With r2SCAN meta-GGA, we obtain for NASICON-type NaTi₂(AsO₄)₃ a magnetic moment of 0.00 μ_B/atom.
Calculations on monoclinic VO₂ in P2₁/c, monoclinic with HSE06 hybrid DFT yield a theoretical bandgap energy of 2.08 eV. Experiment gives it a band gap of 0.7 eV (monoclinic, low-temperature semiconducting phase).
With PBE+D3(BJ), we obtain for a freestanding sheet of 4H-CdI₂ (1 layer) a cleavage energy of 0.22 J m-2.
Calculations on BaAu in Pnma, orthorhombic with r2SCAN meta-GGA yield a calculated density of 8.29 g/cm3, an E_hull (compound itself excluded from the hull) of -32 meV atom⁻¹, an energy of cohesion of 3.52 eV/atom and a DOS(E_F) of 0.64 per eV per atom.